Computed values

When V_Ga in Ga4GeSb2Te (I-42m) is calculated with r2SCAN+rVV10 with HSE06 band edges, the ZPL energy for hole capture by the -3 charge state is 0.61 eV, the lattice relaxation energy for hole capture by the -3 charge state is 0.09 eV, the ⟨ħω⟩ (h⁺ capture, initial q = -3) is 18 meV, the Huang–Rhys factor S (lower bound, hole capture, q = -3) is 5.0, the ΔE_b (classical, nonradiative hole capture, q = -3) is 0.75 eV and the photoluminescence peak energy for radiative recombination of a valence-band hole with the defect in charge state -3 is 0.52 eV.
When Se_Cl in Cs5Nb2S4Cl9 (Immm) (crystallographic site 8l, atomic coordinates 0, 0.25, 0.13) is calculated with r2SCAN+rVV10 with HSE06 band edges (remark: further charges may be stable), the no-phonon line energy for electron trapping by the defect in charge state 0 is 1.18 eV, the reorganization energy for electron capture by the q = 0 defect is 0.50 eV, the average phonon energy for electron capture in charge state 0 is 27 meV, the lower limit of the Huang-Rhys parameter for electron capture at q = 0 is 18.8, the classical CC-diagram barrier to nonradiative electron trapping by a defect of charge 0 is 0.23 eV and the emission peak energy for radiative electron capture in charge state 0 is 0.68 eV.
We ran r2SCAN with HSE06 band edges on Ge vacancy in LiGeBO4 (I-4) and found that its ZPL energy for hole capture by the -1 charge state is 3.54 eV, its lattice relaxation energy for hole capture by the -1 charge state is 2.55 eV, its photoluminescence peak energy for radiative recombination of a valence-band hole with the defect in charge state -1 is 0.99 eV and its PL band width W(300 K) for hole capture by the -1 state is 0.90 eV.
We ran r2SCAN with HSE06 band edges on Al_i in θ-Al2O3 (remark: further charges may be stable) and found that its ZPL energy for hole capture by the +1 charge state is 4.51 eV, its lattice relaxation energy for hole capture by the +1 charge state is 1.81 eV, its ⟨ħω⟩ (h⁺ capture, initial q = +1) is 90 meV, its Huang–Rhys factor S (lower bound, hole capture, q = +1) is 20.1, its ΔE_b (classical, nonradiative hole capture, q = +1) is 1.01 eV and its photoluminescence peak energy for radiative recombination of a valence-band hole with the defect in charge state +1 is 2.70 eV.
We ran r2SCAN+rVV10 with HSE06 band edges on V_Cr in CrO3 (Ama2) and found that its no-phonon line energy for electron trapping by the defect in charge state +1 is 2.23 eV, its reorganization energy for electron capture by the q = +1 defect is 0.68 eV, its average phonon energy for electron capture in charge state +1 is 67 meV, its classical CC-diagram barrier to nonradiative electron trapping by a defect of charge +1 is 0.90 eV, its emission peak energy for radiative electron capture in charge state +1 is 1.56 eV and its emission FWHM at 300 K for electron capture in charge state +1 is 0.54 eV.
We ran r2SCAN with HSE06 band edges on N_O in Sn2O(SO4) (P-421c) (8e Wyckoff site, (x, y, z) = (0.17, 0.19, 0.65)) (remark: further charges may be stable) and found that its no-phonon line energy for electron trapping by the defect in charge state 0 is 3.51 eV, its reorganization energy for electron capture by the q = 0 defect is 1.41 eV, its average phonon energy for electron capture in charge state 0 is 54 meV, its classical CC-diagram barrier to nonradiative electron trapping by a defect of charge 0 is 0.79 eV, its emission peak energy for radiative electron capture in charge state 0 is 2.11 eV and its emission FWHM at 300 K for electron capture in charge state 0 is 0.73 eV.
We ran r2SCAN with HSE06 band edges on H_i in CuZn2GaS4 (I-42m) and found that its ZPL energy for hole capture by the -1 charge state is 1.44 eV, its lattice relaxation energy for hole capture by the -1 charge state is 0.77 eV, its ΔE_b (classical, nonradiative hole capture, q = -1) is 0.15 eV and its photoluminescence peak energy for radiative recombination of a valence-band hole with the defect in charge state -1 is 0.68 eV.
When N on S's site in SrAl2S4 (Fddd) (site 32h at 0.01 0.35 0.5) is calculated with r2SCAN with HSE06 band edges, the no-phonon line energy for electron trapping by the defect in charge state 0 is 3.35 eV, the reorganization energy for electron capture by the q = 0 defect is 1.01 eV, the average phonon energy for electron capture in charge state 0 is 41 meV, the classical CC-diagram barrier to nonradiative electron trapping by a defect of charge 0 is 1.36 eV, the emission peak energy for radiative electron capture in charge state 0 is 2.34 eV and the emission FWHM at 300 K for electron capture in charge state 0 is 0.59 eV.
We ran r2SCAN with HSE06 band edges on Mn_Cu in RbCu2VS4 (Ama2) (4b (0.25, 0.4, 0.25)) and found that its no-phonon line energy for electron trapping by the defect in charge state +1 is 1.39 eV, its reorganization energy for electron capture by the q = +1 defect is 0.17 eV, its emission peak energy for radiative electron capture in charge state +1 is 1.22 eV and its emission FWHM at 300 K for electron capture in charge state +1 is 0.22 eV.
We ran r2SCAN+rVV10 with HSE06 band edges on Se_i in Zn3Te2Se (Cc) and found that its no-phonon line energy for electron trapping by the defect in charge state +1 is 1.97 eV, its reorganization energy for electron capture by the q = +1 defect is 0.80 eV, its emission peak energy for radiative electron capture in charge state +1 is 1.17 eV and its emission FWHM at 300 K for electron capture in charge state +1 is 0.48 eV.
When Zn_Te in ZnBe3Te4 (P-43m) is calculated with r2SCAN with HSE06 band edges, the ZPL energy for hole capture by the -1 charge state is 1.47 eV, the lattice relaxation energy for hole capture by the -1 charge state is 0.30 eV, the ⟨ħω⟩ (h⁺ capture, initial q = -1) is 43 meV, the Huang–Rhys factor S (lower bound, hole capture, q = -1) is 7.0, the ΔE_b (classical, nonradiative hole capture, q = -1) is 1.14 eV and the photoluminescence peak energy for radiative recombination of a valence-band hole with the defect in charge state -1 is 1.17 eV.
We ran r2SCAN with HSE06 band edges on O_N in Mg3WN4 (Pmn21) (2a (0, 0.14, 0.6)) and found that its ZPL energy for hole capture by the 0 charge state is 3.77 eV, its lattice relaxation energy for hole capture by the 0 charge state is 0.86 eV, its ⟨ħω⟩ (h⁺ capture, initial q = 0) is 81 meV, its Huang–Rhys factor S (lower bound, hole capture, q = 0) is 10.6, its ΔE_b (classical, nonradiative hole capture, q = 0) is 2.48 eV and its photoluminescence peak energy for radiative recombination of a valence-band hole with the defect in charge state 0 is 2.92 eV.
When N_S in LaCuOS (P4/nmm) is calculated with r2SCAN with HSE06 band edges (remark: further charges may be stable), the no-phonon line energy for electron trapping by the defect in charge state 0 is 1.84 eV, the reorganization energy for electron capture by the q = 0 defect is 0.58 eV, the average phonon energy for electron capture in charge state 0 is 24 meV, the lower limit of the Huang-Rhys parameter for electron capture at q = 0 is 23.9, the classical CC-diagram barrier to nonradiative electron trapping by a defect of charge 0 is 0.68 eV and the emission peak energy for radiative electron capture in charge state 0 is 1.26 eV.
We ran r2SCAN with HSE06 band edges on As_Y in cubic Y2O3 (Ia-3) (8a (0, 0, 0)) and found that its ZPL energy for hole capture by the -2 charge state is 3.94 eV, its lattice relaxation energy for hole capture by the -2 charge state is 1.11 eV, its ⟨ħω⟩ (h⁺ capture, initial q = -2) is 47 meV, its Huang–Rhys factor S (lower bound, hole capture, q = -2) is 23.6, its ΔE_b (classical, nonradiative hole capture, q = -2) is 1.81 eV and its photoluminescence peak energy for radiative recombination of a valence-band hole with the defect in charge state -2 is 2.83 eV.
We ran r2SCAN with HSE06 band edges on Si_Al in CuAlSeS (I212121) (remark: further charges may be stable) and found that its ZPL energy for hole capture by the -1 charge state is 1.97 eV, its lattice relaxation energy for hole capture by the -1 charge state is 0.68 eV, its ⟨ħω⟩ (h⁺ capture, initial q = -1) is 18 meV, its Huang–Rhys factor S (lower bound, hole capture, q = -1) is 37.7, its ΔE_b (classical, nonradiative hole capture, q = -1) is 0.62 eV and its photoluminescence peak energy for radiative recombination of a valence-band hole with the defect in charge state -1 is 1.30 eV.
We ran r2SCAN with HSE06 band edges on N_O in y-Y2Si2O7 (2e Wyckoff site, (x, y, z) = (0.99, 0.25, 0.34)) and found that its no-phonon line energy for electron trapping by the defect in charge state 0 is 4.99 eV, its reorganization energy for electron capture by the q = 0 defect is 1.34 eV, its average phonon energy for electron capture in charge state 0 is 77 meV, its lower limit of the Huang-Rhys parameter for electron capture at q = 0 is 17.5 and its emission peak energy for radiative electron capture in charge state 0 is 3.65 eV.
We ran r2SCAN+rVV10 with HSE06 band edges on V_Cd in ordered CdTe0.5Se0.5 (I-42d) and found that its no-phonon line energy for electron trapping by the defect in charge state -1 is 0.82 eV, its reorganization energy for electron capture by the q = -1 defect is 0.41 eV, its average phonon energy for electron capture in charge state -1 is 11 meV, its lower limit of the Huang-Rhys parameter for electron capture at q = -1 is 38.2, its classical CC-diagram barrier to nonradiative electron trapping by a defect of charge -1 is 0.10 eV and its emission peak energy for radiative electron capture in charge state -1 is 0.41 eV.
When Vac_Ca in Ca2VO4Cl (Pbcm) (Wyckoff 4d, x = 0.36, y = 0.53, z = 0.25) is calculated with r2SCAN with HSE06 band edges, the no-phonon line energy for electron trapping by the defect in charge state -1 is 2.97 eV, the reorganization energy for electron capture by the q = -1 defect is 1.48 eV, the average phonon energy for electron capture in charge state -1 is 33 meV, the lower limit of the Huang-Rhys parameter for electron capture at q = -1 is 44.9, the classical CC-diagram barrier to nonradiative electron trapping by a defect of charge -1 is 0.38 eV and the emission peak energy for radiative electron capture in charge state -1 is 1.49 eV.
When Zr_Y in rhombohedral YOF is calculated with DFT-HSE06, the ZPL energy for hole capture by the 0 charge state is 5.56 eV, the lattice relaxation energy for hole capture by the 0 charge state is 1.35 eV, the ⟨ħω⟩ (h⁺ capture, initial q = 0) is 66 meV, the Huang–Rhys factor S (lower bound, hole capture, q = 0) is 20.5, the ΔE_b (classical, nonradiative hole capture, q = 0) is 3.30 eV and the photoluminescence peak energy for radiative recombination of a valence-band hole with the defect in charge state 0 is 4.21 eV.
When Cu_Al in AgCuAl2S4 (I-42m) is calculated with r2SCAN with HSE06 band edges, the ZPL energy for hole capture by the -2 charge state is 1.59 eV, the lattice relaxation energy for hole capture by the -2 charge state is 0.10 eV, the photoluminescence peak energy for radiative recombination of a valence-band hole with the defect in charge state -2 is 1.49 eV and the PL band width W(300 K) for hole capture by the -2 state is 0.17 eV.
We ran r2SCAN with HSE06 band edges on V_O in Li2GeO3 (Cmc21) (8b (0.15, 0.18, 0.4)) (remark: further charges may be stable) and found that its no-phonon line energy for electron trapping by the defect in charge state +2 is 3.56 eV, its reorganization energy for electron capture by the q = +2 defect is 2.70 eV, its average phonon energy for electron capture in charge state +2 is 18 meV, its lower limit of the Huang-Rhys parameter for electron capture at q = +2 is 151.2 and its classical CC-diagram barrier to nonradiative electron trapping by a defect of charge +2 is 0.07 eV.
We ran r2SCAN with HSE06 band edges on S_O in As2O5 (P41212) (8b (0.02, 0.76, 0.67)) and found that its no-phonon line energy for electron trapping by the defect in charge state +1 is 2.41 eV, its average phonon energy for electron capture in charge state +1 is 68 meV, its emission peak energy for radiative electron capture in charge state +1 is 1.52 eV and its emission FWHM at 300 K for electron capture in charge state +1 is 0.62 eV.
When N_O in Hg6Si2O7 (C2/m) (4i site at (0.19, 0, 0.88)) is calculated with r2SCAN with HSE06 band edges, the no-phonon line energy for electron trapping by the defect in charge state 0 is 1.43 eV, the average phonon energy for electron capture in charge state 0 is 48 meV and the emission FWHM at 300 K for electron capture in charge state 0 is 0.49 eV.
When V_Te in ordered Cd0.75Zn0.25Te (I-42m) is calculated with r2SCAN+rVV10 with HSE06 band edges, the ZPL energy for hole capture by the +1 charge state is 1.15 eV, the ⟨ħω⟩ (h⁺ capture, initial q = +1) is 7 meV and the ΔE_b (classical, nonradiative hole capture, q = +1) is 0.00 eV.
We ran r2SCAN with HSE06 band edges on Co_Ga in ZnInGaO4 (R3m) and found that its no-phonon line energy for electron trapping by the defect in charge state +1 is 1.83 eV, its reorganization energy for electron capture by the q = +1 defect is 1.07 eV, its average phonon energy for electron capture in charge state +1 is 50 meV, its lower limit of the Huang-Rhys parameter for electron capture at q = +1 is 21.7, its classical CC-diagram barrier to nonradiative electron trapping by a defect of charge +1 is 0.13 eV and its emission peak energy for radiative electron capture in charge state +1 is 0.76 eV.
When As_Si in orthorhombic SiSe2 is calculated with DFT-HSE06, the ZPL energy for hole capture by the -1 charge state is 1.55 eV, the lattice relaxation energy for hole capture by the -1 charge state is 0.45 eV, the ⟨ħω⟩ (h⁺ capture, initial q = -1) is 24 meV, the ΔE_b (classical, nonradiative hole capture, q = -1) is 0.68 eV, the photoluminescence peak energy for radiative recombination of a valence-band hole with the defect in charge state -1 is 1.10 eV and the PL band width W(300 K) for hole capture by the -1 state is 0.37 eV.
When V_Se in AgCu2NbSe4 (P-42m) is calculated with r2SCAN+rVV10 with HSE06 band edges (remark: further charges may be stable), the no-phonon line energy for electron trapping by the defect in charge state +1 is 1.71 eV, the reorganization energy for electron capture by the q = +1 defect is 0.66 eV, the average phonon energy for electron capture in charge state +1 is 7 meV, the lower limit of the Huang-Rhys parameter for electron capture at q = +1 is 90.7, the classical CC-diagram barrier to nonradiative electron trapping by a defect of charge +1 is 0.42 eV and the emission peak energy for radiative electron capture in charge state +1 is 1.05 eV.
When Ru on Al's site in wurtzite AlN (P63mc) is calculated with r2SCAN with HSE06 band edges, the ZPL energy for hole capture by the 0 charge state is 2.96 eV, the lattice relaxation energy for hole capture by the 0 charge state is 0.72 eV, the ⟨ħω⟩ (h⁺ capture, initial q = 0) is 79 meV, the Huang–Rhys factor S (lower bound, hole capture, q = 0) is 9.1, the ΔE_b (classical, nonradiative hole capture, q = 0) is 1.74 eV and the photoluminescence peak energy for radiative recombination of a valence-band hole with the defect in charge state 0 is 2.24 eV.
We ran r2SCAN with HSE06 band edges on V_Ba in post-aragonite BaCO3 and found that its no-phonon line energy for electron trapping by the defect in charge state -1 is 4.77 eV, its reorganization energy for electron capture by the q = -1 defect is 1.30 eV, its average phonon energy for electron capture in charge state -1 is 85 meV, its classical CC-diagram barrier to nonradiative electron trapping by a defect of charge -1 is 2.33 eV, its emission peak energy for radiative electron capture in charge state -1 is 3.48 eV and its emission FWHM at 300 K for electron capture in charge state -1 is 0.81 eV.
When N_O in Bi2MgO4 (C2/m) (4i site at (0.17, 0, 0.81)) is calculated with r2SCAN with HSE06 band edges, the no-phonon line energy for electron trapping by the defect in charge state 0 is 2.06 eV, the reorganization energy for electron capture by the q = 0 defect is 0.91 eV, the average phonon energy for electron capture in charge state 0 is 44 meV, the lower limit of the Huang-Rhys parameter for electron capture at q = 0 is 20.8, the classical CC-diagram barrier to nonradiative electron trapping by a defect of charge 0 is 0.37 eV and the emission peak energy for radiative electron capture in charge state 0 is 1.15 eV.
We ran r2SCAN+rVV10 with HSE06 band edges on I_Te in MgTe (F-43m) and found that its ZPL energy for hole capture by the 0 charge state is 3.11 eV, its lattice relaxation energy for hole capture by the 0 charge state is 0.78 eV, its ⟨ħω⟩ (h⁺ capture, initial q = 0) is 19 meV, its Huang–Rhys factor S (lower bound, hole capture, q = 0) is 40.2, its ΔE_b (classical, nonradiative hole capture, q = 0) is 1.75 eV and its photoluminescence peak energy for radiative recombination of a valence-band hole with the defect in charge state 0 is 2.33 eV.
When V_Mg in MgGeN2 (Cm) (2a (0.25, 0, 0.75)) is calculated with r2SCAN with HSE06 band edges (remark: further charges may be stable), the no-phonon line energy for electron trapping by the defect in charge state -1 is 0.94 eV, the reorganization energy for electron capture by the q = -1 defect is 0.58 eV, the average phonon energy for electron capture in charge state -1 is 67 meV, the lower limit of the Huang-Rhys parameter for electron capture at q = -1 is 8.6 and the classical CC-diagram barrier to nonradiative electron trapping by a defect of charge -1 is 0.05 eV.